DFT results

La3CuN3 (P4/mmm)
functional: linear response in r2SCAN
electron-phonon coupling constant: 0.26